DFT (r2SCAN) gives ordered Sr₂Mg₀.₅Zn₀.₅Sb₁.₅As₀.₅ [Cm] a directionally averaged hole effective mass (harmonic mean) of 0.347 m₀ and an excess enthalpy over a mechanical mixture of Cm Sr₄MgZnSb₄ and Cm Sr₄MgZnAs₄ of -0.640 meV/atom.
DFT (LDA) predicts that N₂O [Pnma] (4 GPa) (remark: doubtful) has a directionally averaged hole effective mass (harmonic mean) of 4.457 m₀.
LDA (VWN) gives RbScTe2 [P63/mmc] a directionally averaged hole effective mass (harmonic mean) of 0.311 m₀.
r²SCAN+rVV10 gives ordered Al₀.₈In₀.₂P₀.₄Sb₀.₆ [Imm2] a directionally averaged hole effective mass (harmonic mean) of 0.231 m₀.
DFT-PBEsol predicts that Sr₃N₂ [C2/m] (uniaxial strain ε = -3% along [100]) has a directionally averaged hole effective mass (harmonic mean) of 1.451 m₀, an E(ε) − E(0) of 2.116 meV/atom and a uniaxial tensile stress (negative in compression) of -1.081 GPa.
DFT-PBEsol gives ordered Ba₁.₅Sr₀.₅GeS₄ [Pm] a directionally averaged hole effective mass (harmonic mean) of 0.558 m₀.
DFT-PBEsol predicts that GaVO₄ [Cmcm] has a directionally averaged hole effective mass (harmonic mean) of 1.757 m₀, a G_Hill of 58.71 GPa, a Hill Young's modulus EH of 148.2 GPa, a ν_VRH of 0.262 and a polycrystalline longitudinal elastic wave velocity vl of 6.396 km/s.
r²SCAN+D3(BJ) predicts that As₂S₂Se [R3m] (remark: doubtful) has a directionally averaged hole effective mass (harmonic mean) of 1.199 m₀.
DFT (r2SCAN) predicts that NaNCO [R3m] has a directionally averaged hole effective mass (harmonic mean) of 2.382 m₀.
LAK predicts that AlO [Imm2] ((010) biaxial strain, ε = -2%) has a directionally averaged hole effective mass (harmonic mean) of 1.341 m₀, an E(ε) − E(0) of 10.24 meV/atom and a mean biaxial stress (tension positive) of -5.393 GPa.
WC predicts that BaSn₂S₃ [P3̄m1] has a directionally averaged hole effective mass (harmonic mean) of 0.376 m₀.
DFT (r2SCAN) gives RbLiSnF₆ [P312] (remark: doubtful) a directionally averaged hole effective mass (harmonic mean) of 7.759 m₀.